DFT results

We ran r²SCAN on Al1 Ga10 Hf4 Zn1 (P4mm) and found that its imaginary part of the interband dielectric function at 3 eV is 25 and its imaginary part of the interband dielectric function at 5 eV is 12. We ran r2SCAN+SOC on Ge1 Hf1 Pt1 (Pnma) (remark: The undoped crystal's own electrons and holes change the coefficient by 10 μV/K or more up to 10²⁰ per cm³ at 300 K, up to 10²¹ at 600 K and up to 10²¹ at 900 K, and the second set's often at heavier doping and lower temperature too. Those values, of which some even have their sign reversed, hang on the overlap, and on giving electrons and holes the same relaxation time. HSE06 gives these bands no gap) and found that its undoped thermopower at room temperature with ∇T along c is -33 μV K⁻¹, its undoped thermopower at 600 K with ∇T along c is -33 μV K⁻¹ and its undoped thermopower at 900 K with ∇T along c is -45 μV K⁻¹. We ran r²SCAN on V3PtC (Pm-3m) and found that its reflectance at 450 nm is 56 %, its reflectance at 550 nm is 52 %, its reflectance at 633 nm is 58 % and its reflectance at 650 nm is 59 %. When As3 In6 P1 Sb2 (P3m1) is calculated with GAM, the average volume per atom is 32.6 Å³/atom.